Simulation summary

formula & symmetry & functional & remark & result \\
\hline
Cu$_{2}$ICl & P$\bar{4}$m2, tetragonal & r²SCAN+rVV10 & - & net magnetisation per formula unit 0.00 Bohr magnetons \\
Pb$_{2}$BeTeO$_{6}$ & Fm$\bar{3}$m, cubic & r²SCAN & - & net moment 0.00 μB/formula unit \\
Fe$_{4}$CoB$_{2}$P & I4/mcm, tetragonal & r²SCAN & - & total magnetic moment per formula unit 9.38 μB \\
MgMn$_{3}$SeTe$_{3}$ & Amm2, orthorhombic & HSE & not the ground state & magnetic moment per formula unit 15.00 μB \\
orthorhombic BaBr$_{2}$ & - & r²SCAN & - & total magnetic moment 0.00 μB per formula unit \\
LiTlCdO$_{3}$ & C2/m, monoclinic & r²SCAN & - & magnetic moment 0.00 μB per formula unit \\
TaMoS$_{4}$ & Pmm2, orthorhombic & r²SCAN & - & magnetic moment per formula unit 0.00 μB \\
ZrS$_{2}$ & P$\bar{3}$m1, trigonal & HSE06+D3 & - & total magnetic moment 0.00 μB per formula unit \\
HoBr$_{2}$F & P6$_{3}$/mmc, hexagonal & HSE06+D3 & 4f moments left out & total magnetic moment 0.00 μB per formula unit \\
Ti$_{2}$Nb$_{3}$Fe$_{10}$Sn$_{5}$ & I4/mmm, tetragonal & r²SCAN & - & net magnetisation per formula unit 0.00 Bohr magnetons \\
Ru2Ni3 & C2/m & LDA (VWN) & another spin order may be lower & net magnetisation per formula unit 0.79 Bohr magnetons \\
Ru$_{2}$RhCo$_{2}$ & R3m, rhombohedral & r²SCAN & another spin order may be lower & total spin moment 4.46 μB per formula unit \\
H3PO2 & P21 & r²SCAN+D4 & - & net magnetisation per formula unit 0.00 Bohr magnetons \\
ZrNiGe half-Heusler & - & GGA-PBE & - & magnetic moment 0.00 μB per formula unit \\
RbLi3TiS4 & P2 & r²SCANh & - & net magnetic moment 0.00 μB per formula unit \\
NiSb2Se4 & C2/m & r²SCAN+rVV10 & - & total spin moment 0.00 μB per formula unit \\